compound, space group, case, method, remark, result, experiment
Be1 Cd1 Te2, #26, at a temperature of 300 K, r2SCAN+rVV10, -, median mean free path Λ of thermal energy carriers 110 nm; median heat-carrier speed 1.8 km/s; median relaxation time of heat-carrying phonons 62 ps, -
lithium thiocyanate, #62, -, r2SCAN+rVV10, -, theoretical minimum vertical gap between the valence and conduction bands 4.17 eV, -
Ga3 Ni1 Sc3 Si2, #157, "neutral V(Si) center, 27-site supercell", r2SCAN, -, mean density of states in a window of roughly ±0.4 eV centred on EF 0.410 states/eV per atom, -
Al1 Hf1 Y1, #129, -, r2SCAN, -, theoretical band-gap energy (incl. SOC) 0.00 eV, -
ScGeSe3, Cmc21, -, HSE06 + SOC, -, "σa/τ (undoped, 300 K) 140 ×10¹⁸ per Ω m s; σa/τ (undoped, 600 K) 140 ×10¹⁸ per Ω m s; σa/τ (undoped, 900 K) 140 ×10¹⁸ per Ω m s; ratio of b-axis electrical conductivity to relaxation time at 300 K without doping 7.1 ×10¹⁸ per Ω m s; ratio of b-axis electrical conductivity to relaxation time at 600 K without doping 7.3 ×10¹⁸ per Ω m s; ratio of b-axis electrical conductivity to relaxation time at 900 K without doping 7.7 ×10¹⁸ per Ω m s", -
samarium orthoferrite, #161, -, r2SCAN+U, 4f moments left out, maximum on-site magnetic moment 3.91 μ_B; magnetisation μ0M 0.00 T; energetic preference for ferromagnetism over the lowest-lying alternative ordering -238 meV per magnetic atom, "SmFeO3 (orthoferrite, Pnma): saturation magnetisation 0.00842 T (weak net moment of canted antiferromagnet)"
Mo14 V1 W1, #65, -, r2SCAN, -, unscreened Drude plasma frequency ħω_p 7.92 eV; lowest unscreened intraband plasma energy over electric-field directions 7.78 eV; lowest plasmon energy 11.12 eV; solar absorptivity of the opaque material 34 %; visible light transmittance of a 10 nm film 14 %; spectral width of the hyperbolic regime 0.00 eV, -
Ag1 Fe4 Pt5, #123, -, r2SCAN, -, shear modulus 71.7 GPa; Young's modulus 192 GPa; ν 0.34; ρ 15.1 g/cc; bulk modulus 201 GPa; universal anisotropy index A^U 0.74, -
Ga2 O1 Sc4, #139, -, r2SCAN, -, average QTAIM atomic volume of Sc 12.2 Å^3; average QTAIM atomic volume of Ga 34.3 Å^3; average QTAIM atomic volume of O 11.7 Å^3, -
CrBr2·2H2O, #12, -, r2SCAN+U+rVV10, -, average QTAIM charge of Cr 1.43 e; average QTAIM charge of O -1.27 e; average QTAIM charge of H 0.62 e; average QTAIM charge of Br -0.70 e, -
Hg2 Mg3 S5, #119, -, mTASK, -, effective mass of electrons 0.40 m0, -
Cs1 F4 K1 Sn1, #107, -, r2SCAN+rVV10, -, effective mass of electrons 1.20 m0, -
C40 niobium digermanide(0001) slab, -, "top layer NbGe2, then NbGe2", r2SCAN, -, E_surf 1.87 J/m², -
Au1 F6 Ru1, #163, -, r2SCAN, -, E_form -1.60 eV/atom, -
melt-quenched amorphous YO (atomic ratio Y:O = 40:60), -, "Gd(Y) center, averaged over sites, EF − Ev = 0, μ(Gd) = E(hcp Gd) and μ(Y) = E(hcp Y) per atom", r2SCAN, the same calculation in HSE06 failed its lab check; a learned potential made the glass, defect formation energy E_f in the +1 charge state 0.37 eV; defect formation energy E_f in the 0 charge state 0.34 eV; defect formation energy E_f in the -1 charge state 4.34 eV, -
Cd5 S4 Se1, #166, -, MACE-MPA-0 (machine-learned potential), -, E_form -0.50 eV/atom, -
N4 Nb1 Ta3, #25, -, AM05, -, mean density of states in a window of roughly ±0.2 eV centred on EF 0.050 states/eV per atom, -
Ag6 Al6 Ca1, #71, -, r2SCAN, -, interband part of Im ε(ω) at a photon energy of 3 eV 11; interband part of Im ε(ω) at a photon energy of 5 eV 4.1, -
Fe1 In3, #136, -, r2SCAN, -, shortest Fe–Fe bond length 2.48 Å; nearest-neighbour Fe–In distance 2.65 Å, -
Li1 Sb1 Sr1, #62, -, r2SCAN + SOC, "The undoped crystal's own electrons and holes change the coefficient by 10 μV/K or more up to 10¹⁸ per cm³ at 900 K, and the second set's often at heavier doping and lower temperature too. Those values hang on the gap, and on giving electrons and holes the same relaxation time. r2SCAN usually makes a gap too narrow. HSE06 gives these bands a gap of 1.01 eV", "Seebeck coefficient along a at zero doping and T = 600 K 455 uV/K; Seebeck coefficient along a at zero doping and T = 900 K 280 uV/K; Seebeck tensor component Sbb at 600 K without doping -389 uV/K; Seebeck tensor component Sbb at 900 K without doping -244 uV/K; c-axis Seebeck coefficient αc (undoped, T = 600 K) 274 uV/K", -
Hf1 Na2 O6 Te1, #14, -, HSE06, -, theoretical electronic band gap 4.86 eV, -
Ti4AuZn3, Pmma, -, r2SCAN, -, density of states at the Fermi energy including spin-orbit interaction 0.50 per eV per atom, -
ErCrO3, Pnma, at 300 K, r2SCAN+U, -, lattice thermal conductivity along the a axis 9.9 W/(m·K); b-axis lattice thermal conductivity 8.3 W/(m·K); LTC along the c-axis 8.7 W/(m·K), -
B3N2P, I-4m2, -0.75% biaxial strain in the (110) plane, PET-MAD-S 1.6 (machine-learned potential), -, mean atomic volume 7.5 Å^3/atom, -